{"formula": "orthorhombic Nb2HfCN2", "sg": "Immm", "xc": "PET-OMat-S (machine-learned potential)", "unit cell volume (Z = 2) [Å³]": 137.7}